Simulation summary

Ba$_{2}$Zn$_{3}$Al$_{4}$Si (No. 115)
functional: DFT-r2SCAN
E$_{hull}$: 46 meV/atom
cohesive energy E$_{c}$: 3.02 eV/atom
DOS at the Fermi level: 0.32 per eV per atom
bare electronic specific heat coefficient γ: 7.5 mJ/(mol K²)
crystallographic density D$_{x}$: 4.56 g/cm^3